Computed values

Task: estimate the r²SCAN result for cubic SnPdRuSc in No. 216.
Answer: number of electrons in occupied 3d states per Sc atom 1.8, DOS-weighted average of E − E_F over occupied Sc 3d states -2.68 eV, number of electrons in occupied 4d states per Ru atom 7.6, DOS-weighted average of E − E_F over occupied Ru 4d states -2.14 eV, number of electrons in occupied 4d states per Pd atom 9.3 and DOS-weighted average of E − E_F over occupied Pd 4d states -3.99 eV

Task: estimate the r²SCAN result for tetragonal Zn3Ni4V in No. 123.
Answer: number of electrons in occupied 3d states per V atom 4.0, DOS-weighted average of E − E_F over occupied V 3d states -2.00 eV, number of electrons in occupied 3d states per Ni atom 9.0, DOS-weighted average of E − E_F over occupied Ni 3d states -1.97 eV, number of electrons in occupied 3d states per Zn atom 10 and DOS-weighted average of E − E_F over occupied Zn 3d states -7.50 eV

Task: estimate the r²SCAN result for CsCl-type TcV.
Answer: number of electrons in occupied 3d states per V atom 3.8, DOS-weighted average of E − E_F over occupied V 3d states -2.53 eV, number of electrons in occupied 4d states per Tc atom 6.2 and DOS-weighted average of E − E_F over occupied Tc 4d states -2.94 eV

Q: What does r²SCAN give for hexagonal Pt5Y in No. 191?
A: The number of electrons in occupied 4d states per Y atom is 1.8, the DOS-weighted average of E − E_F over occupied Y 4d states is -3.30 eV, the number of electrons in occupied 5d states per Pt atom is 8.9 and the DOS-weighted average of E − E_F over occupied Pt 5d states is -3.49 eV.

Task: estimate the r²SCAN result for orthorhombic Sn2Ni3CuS8 in No. 44.
Answer: number of electrons in occupied 5p states per Sn atom 2.0, number of electrons in occupied 3p states per S atom 4.7 and DOS-weighted average of E − E_F over occupied S 3p states -3.58 eV

Task: estimate the r2SCAN+rVV10 result for orthorhombic SnZn3Cs2As4 in No. 21.
Answer: number of electrons in occupied 5p states per Cs atom 6.0, Cs 5p-band center vs. VBM (occupied states) -9.20 eV, number of electrons in occupied 3d states per Zn atom 10, Zn 3d-band center vs. VBM (occupied states) -7.22 eV, number of electrons in occupied 5s states per Sn atom 1.3 and Sn 5s-band center vs. VBM (occupied states) -8.49 eV

Task: estimate the r2SCAN+U result for trigonal VNpCsBr6 in No. 149.
Answer: number of electrons in occupied 5p states per Cs atom 6.0, Cs 5p-band center vs. VBM (occupied states) -8.08 eV, number of electrons in occupied 6d states per Np atom 1.7, number of electrons in occupied 5f states per Np atom 4.2, Np 5f-band center vs. VBM (occupied states) -0.45 eV and number of electrons in occupied 3d states per V atom 3.6

Q: What does r²SCAN give for tetragonal Ga2Ir2Y in No. 139?
A: The number of electrons in occupied 4p states per Ga atom is 2.1 and the DOS-weighted average of E − E_F over occupied Ga 4p states is -4.07 eV.

Q: What does r2SCAN+U+rVV10 give for triclinic MoAg2CsBr8 in No. 2?
A: The number of electrons in occupied 4p states per Br atom is 5.4 and the Br 4p-band center vs. VBM (occupied states) is -2.13 eV.

Task: estimate the r²SCAN result for hexagonal SnIn3Mg3 in No. 176.
Answer: number of electrons in occupied 5s states per In atom 1.5, DOS-weighted average of E − E_F over occupied In 5s states -4.92 eV, number of electrons in occupied 5p states per In atom 2.3, DOS-weighted average of E − E_F over occupied In 5p states -3.25 eV, number of electrons in occupied 5s states per Sn atom 1.6 and DOS-weighted average of E − E_F over occupied Sn 5s states -6.59 eV

Task: estimate the r²SCAN result for monoclinic Li4O6 in No. 9.
Answer: number of electrons in occupied 2p states per O atom 4.4 and DOS-weighted average of E − E_F over occupied O 2p states -4.09 eV

Q: What does r2SCAN+rVV10 give for monoclinic BaLiCsBr4 in No. 11?
A: The number of electrons in occupied 5p states per Cs atom is 6.0, the Cs 5p-band center vs. VBM (occupied states) is -6.63 eV, the number of electrons in occupied 5p states per Ba atom is 6.0, the Ba 5p-band center vs. VBM (occupied states) is -11.33 eV, the number of electrons in occupied 4p states per Br atom is 5.8 and the Br 4p-band center vs. VBM (occupied states) is -1.14 eV.

Q: What does r²SCAN give for zinc aluminate spinel?
A: The number of electrons in occupied 3d states per Zn atom is 9.9, the Zn 3d-band center vs. VBM (occupied states) is -3.77 eV, the number of electrons in occupied 3p states per Al atom is 0.7, the Al 3p-band center vs. VBM (occupied states) is -3.76 eV, the number of electrons in occupied 2p states per O atom is 5.2 and the O 2p-band center vs. VBM (occupied states) is -2.78 eV.

Task: estimate the r²SCAN result for orthorhombic Sn3Ni2Sc2 in No. 63.
Answer: number of electrons in occupied 3d states per Sc atom 1.9, DOS-weighted average of E − E_F over occupied Sc 3d states -1.78 eV, number of electrons in occupied 3d states per Ni atom 8.9, DOS-weighted average of E − E_F over occupied Ni 3d states -1.79 eV, number of electrons in occupied 5s states per Sn atom 1.4 and DOS-weighted average of E − E_F over occupied Sn 5s states -7.76 eV

Q: What does r²SCAN give for monoclinic Pt2ScSi3 in No. 12?
A: The number of electrons in occupied 3d states per Sc atom is 1.9, the DOS-weighted average of E − E_F over occupied Sc 3d states is -2.64 eV, the number of electrons in occupied 5d states per Pt atom is 8.9, the DOS-weighted average of E − E_F over occupied Pt 5d states is -4.73 eV, the number of electrons in occupied 3p states per Si atom is 2.8 and the DOS-weighted average of E − E_F over occupied Si 3p states is -4.43 eV.

Q: What does r2SCAN+U give for monoclinic RhMnLi4O6 in No. 5?
A: The number of electrons in occupied 3d states per Mn atom is 4.8, the Mn 3d-band center vs. VBM (occupied states) is -4.57 eV, the number of electrons in occupied 4d states per Rh atom is 7.0, the Rh 4d-band center vs. VBM (occupied states) is -3.44 eV, the number of electrons in occupied 2p states per O atom is 5.1 and the O 2p-band center vs. VBM (occupied states) is -3.48 eV.

Task: estimate the r²SCAN result for orthorhombic InNi3Y3 in No. 63.
Answer: number of electrons in occupied 4d states per Y atom 2.1, DOS-weighted average of E − E_F over occupied Y 4d states -2.03 eV, number of electrons in occupied 3d states per Ni atom 8.9, DOS-weighted average of E − E_F over occupied Ni 3d states -1.90 eV, number of electrons in occupied 5s states per In atom 1.2 and DOS-weighted average of E − E_F over occupied In 5s states -6.26 eV

Q: What does r²SCAN give for tetragonal ordered Hf0.5Zr0.5Ru in No. 123?
A: The number of electrons in occupied 5d states per Hf atom is 2.8, the DOS-weighted average of E − E_F over occupied Hf 5d states is -3.02 eV, the number of electrons in occupied 4d states per Zr atom is 2.9, the DOS-weighted average of E − E_F over occupied Zr 4d states is -3.07 eV, the number of electrons in occupied 4d states per Ru atom is 7.4 and the DOS-weighted average of E − E_F over occupied Ru 4d states is -2.87 eV.

Task: estimate the r²SCAN result for trigonal TiMgTeO6 in No. 163.
Answer: number of electrons in occupied 2p states per O atom 5.0 and O 2p-band center vs. VBM (occupied states) -2.24 eV

Task: estimate the r²SCAN result for cubic Al2IrCo in No. 225.
Answer: number of electrons in occupied 3d states per Co atom 8.0, DOS-weighted average of E − E_F over occupied Co 3d states -1.87 eV, number of electrons in occupied 5d states per Ir atom 8.3, DOS-weighted average of E − E_F over occupied Ir 5d states -3.64 eV, number of electrons in occupied 3p states per Al atom 2.2 and DOS-weighted average of E − E_F over occupied Al 3p states -4.71 eV

Q: What does r²SCAN give for rhombohedral Y2H4Se in No. 166?
A: The number of electrons in occupied 4d states per Y atom is 1.9, the Y 4d-band center vs. VBM (occupied states) is -3.71 eV, the number of electrons in occupied 1s states per H atom is 1.2, the H 1s-band center vs. VBM (occupied states) is -4.04 eV, the number of electrons in occupied 4p states per Se atom is 4.6 and the Se 4p-band center vs. VBM (occupied states) is -3.11 eV.

Q: What does r²SCAN give for orthorhombic Cm2PN4 in No. 62?
A: The number of electrons in occupied 2p states per N atom is 4.1 and the DOS-weighted average of E − E_F over occupied N 2p states is -2.96 eV.

Q: What does r²SCAN give for tetragonal ordered TiIn0.75Ga0.25 in No. 123?
A: The number of electrons in occupied 3d states per Ti atom is 2.9, the DOS-weighted average of E − E_F over occupied Ti 3d states is -1.37 eV, the number of electrons in occupied 5s states per In atom is 1.1, the DOS-weighted average of E − E_F over occupied In 5s states is -6.39 eV, the number of electrons in occupied 5p states per In atom is 2.5 and the DOS-weighted average of E − E_F over occupied In 5p states is -3.24 eV.

Task: estimate the r²SCAN result for L21 InCu2Ce.
Answer: number of electrons in occupied 5s states per In atom 1.2, DOS-weighted average of E − E_F over occupied In 5s states -5.69 eV, number of electrons in occupied 5p states per In atom 2.4 and DOS-weighted average of E − E_F over occupied In 5p states -2.16 eV